Calculated properties

We ran r2SCAN+rVV10 on Sr2Si5N8 (Cc, No. 9) and found that its D_calc is 3.82 g cm⁻³, its energy relative to competing phases is 13 meV per atom and its cohesive energy Ec is 5.87 eV atom⁻¹.
When intermetallic Ba3Mg4Zn4 (I-43m, No. 217) is calculated with r2SCAN, the per-atom electron population of the occupied Ba(5p) states is 6.0, the normalized first moment of the occupied Ba 5p projected density of states about EF is -14.16 eV, the per-atom electron population of the occupied Zn(3d) states is 10 and the normalized first moment of the occupied Zn 3d projected density of states about EF is -7.23 eV.
When the (001) surface plane of D022 Al3V (top layer VAl, then 2 Al) is calculated with r2SCAN, the electron work function is 4.52 eV.
We ran r2SCAN + SOC on titanium rhodium arsenide (TiRhAs) (Pnma, No. 62) (remark: The undoped crystal's own electrons and holes change the coefficient by 10 μV/K or more up to 10²¹ per cm³ at 300 K, up to 10²¹ at 600 K and up to 10²¹ at 900 K, and the second set's often at heavier doping and lower temperature too. Those values hang on the overlap, and on giving electrons and holes the same relaxation time. r2SCAN can close a real gap. HSE06 gives these bands no gap) and found that its Seebeck coefficient Sc of the undoped material at 300 K is 37 uV/K, its Seebeck coefficient Sc of the undoped material at 600 K is 19 uV/K and its Seebeck coefficient Sc of the undoped material at 900 K is 8 uV/K.
When iron germanide (Fe5Ge2) (C2/m, No. 12) is calculated with r2SCAN, the Fe 3d partial density of states at the Fermi level per eV per Fe atom is 0.55, the Ge 4s partial density of states at the Fermi level per eV per Ge atom is 0.059 and the Ge 4p partial density of states at the Fermi level per eV per Ge atom is 0.23.
When the interface between Pd(111) and LiCl(001) (rock salt structure) is calculated with r2SCAN+rVV10 with HSE06 band edges, the n-SBH is 4.30 eV.
When PI3 (P-1, No. 2) is calculated with GW (G0W0@PBE), the computed bandgap energy is 3.18 eV.
We ran r2SCAN+rVV10 shifted to the HSE06 gap on CeTlP2Se6 (P21/c, No. 14) and found that its refractive index at 589 nm for light polarized along b is 2.62, its refractive index at 589 nm in a direction 7° from the a axis is 2.62 and its refractive index at 589 nm nearly normal to the ab plane is 2.76.
We ran PBEsol+U on Cu4P2O9 (Pnma, No. 62) (at the lattice parameters of Ni4P2O9) and found that its net spin moment is 0.27 μB/atom.
When Lu(OH)2Cl (Pnma) (at 300 K) is calculated with r2SCAN+rVV10, the lattice thermal conductivity (kL) is 5.4 W/m·K, the isotopically pure lattice thermal conductivity is 5.5 W/m·K, the κL at 100 nm grain size is 3.8 W/m·K, the thermal diffusivity α (lattice only) is 2.2 mm²/s and the constant-volume heat capacity is 2.42 MJ/(m³ K).
We ran r2SCAN on intermetallic Cu2Zn3 (Fdd2, No. 43) and found that its spectral width of the indefinite-permittivity range is 0.00 eV and its ⟨ε2^inter⟩ (800–2500 nm) is 49.
When In3GaSe4 (R3m) (+1.6% uniaxial strain along [11-20], other dimensions held) is calculated with rVV10 (remark: without LO-TO splitting), the top zone-centre optical mode is 237 cm^-1.
We ran r2SCAN on LaTeO4F (C2/m, No. 12) and found that its EFG Vzz (F) is 2.03 ×10²¹ V/m² and its quadrupole asymmetry parameter for fluorine is 0.55.
When Ca2H3Br (P-3m1, No. 164) is calculated with r2SCAN, the electron polaron coupling constant α is 1.81, the electron-polaron binding energy Eb is 148 meV, the electron-polaron mass m_pol is 1.0 m₀, the Fröhlich polaron coupling constant for holes is 1.25, the polaronic binding energy of a hole is 98 meV and the m* (hole polaron) is 0.37 m₀.
When CeSc3(BO3)4 (R32) is calculated with r2SCAN, the bulk modulus B0 is 162 GPa.
We ran PBE0 on KGaSnSe4 (I222) (on the r2SCAN+rVV10 structure) and found that its computed smallest direct gap is 3.34 eV. Measurements on KGaSnSe4 (γ, cubic, Pa-3) find a band gap of 2.1 eV.
We ran r2SCAN on intermetallic TiRuZn (I4mm, No. 107) and found that its bulk-to-shear modulus ratio is 1.92, its P-wave velocity VP is 5.99 km s⁻¹, its transverse wave speed cT is 3.32 km s⁻¹, its average sound velocity is 3.70 km s⁻¹, its ΘD is 453 K and its minimum phonon thermal conductivity is 1.2 W/m·K.
We ran r2SCAN on cobalt chromium nitride (CoCrN2) (I-42d, No. 122) and found that its average volume of cobalt atoms by Bader partitioning is 10.0 Å3, its average volume of chromium atoms by Bader partitioning is 8.3 Å3 and its average volume of nitrogen atoms by Bader partitioning is 11.6 Å3.
When Sn-119 Mossbauer data on intermetallic Ca2IrPd3Sn4 (P-4m2, No. 115) is calculated with r2SCAN, the site-averaged isomer shift δIS (CaSnO3 or SnO2 reference) is 1.74 mm/s.
When F incorporated on the Se sublattice in Ga3Cu3SiSe8 (P-4, No. 81) (Wyckoff position 4h (0.25, 0.25, 0.39)) is calculated with r2SCAN with HSE06 band edges, the zero-phonon line energy E_ZPL for capture of a hole by the defect with charge 0 is 1.24 eV, the E_rel (h⁺ capture at q = 0) is 0.50 eV, the average vibrational quantum for hole capture by a center of charge 0 is 14 meV, the lower bound on the Huang–Rhys factor S for hole capture in charge state 0 is 35.8, the classical hole capture barrier (q = 0) is 0.28 eV and the photoluminescence peak energy for radiative recombination of a valence-band hole with the defect in charge state 0 is 0.75 eV.
When pyrochlore Sn2Ho2O7 is calculated with r2SCAN, the centroid of the Ho-projected phonon DOS is 119 cm^-1, the centroid of the Sn-projected phonon DOS is 225 cm^-1 and the centroid of the O-projected phonon DOS is 443 cm^-1.
We ran r2SCAN on intermetallic CaLaMg (I4mm, No. 107) and found that its maximum sphere-projected spin moment is 0.20 Bohr magnetons.
When palladium tin sulfide (Pd6Sn2S) (P-62m, No. 189) is calculated with r2SCAN, the N(EF) with SOC is 0.30 per eV per atom.
When ZrGaSbO6 (P42nm, No. 102) is calculated with r2SCAN, the hydrostatic bulk modulus is 208 GPa.
When Cr4AsP3 (Pmm2, No. 25) is calculated with r2SCAN, the EFG Vzz (As) is 2.62 ×10²¹ V/m², the quadrupole asymmetry parameter for arsenic is 0.14, the absolute value of eQV_zz/h at the arsenic nucleus is 19.7 MHz and the highest ν_NQR(As) is 9.87 MHz.
When Rb2(NH3)2C2 (C2/m, No. 12) is calculated with r2SCAN + SOC, the SOC-corrected r2SCAN band gap is 4.26 eV.
When La8Si5Bi (I-4, No. 82) is calculated with r2SCAN, the atomic volume is 30.0 A^3/atom.
We ran LDA on Ni4Sn (R-3m) and found that its atomic volume is 12.5 A^3/atom.
We ran EAM (force field) on intermetallic WCo3Al2 (P4/mmm, No. 123) (remark: doubtful: it relaxed to a cell whose proportions differ from the given one's by over 8%) and found that its bulk modulus B0 is 122 GPa.
We ran r2SCAN with HSE06 band edges on Co incorporated on the Si sublattice in Ba5Si2N6 (P212121, No. 19) (Wyckoff position 4a at (0.19, 0.63, 0.81), chemical potentials set by the host's decomposition phases) (remark: further charges may be stable) and found that its ΔEf(q = +1) with the Fermi energy at the VBM is -0.12 eV, its ΔEf(q = 0) with the Fermi energy at the VBM is 1.10 eV, its ΔEf(q = -1) with the Fermi energy at the VBM is 2.65 eV and its ΔEf(q = -2) with the Fermi energy at the VBM is 4.84 eV.
When Ca2WO5 (C2) (at 600 K) is calculated with r2SCAN, the lattice thermal conductivity κL in the a direction is 3.0 W/m·K, the b-axis lattice thermal conductivity is 2.4 W/m·K and the lattice thermal conductivity κl in the c direction is 3.1 W/m·K.
When a vacant As site in SnMgAsP (I212121, No. 24) is calculated with r2SCAN+rVV10 with HSE06 band edges, the ε(+/0) − Ev is 0.59 eV, the Ec − ε(+/0) is 1.12 eV, the ε(0/−) − Ev is 0.86 eV and the Ec − ε(0/−) is 0.85 eV.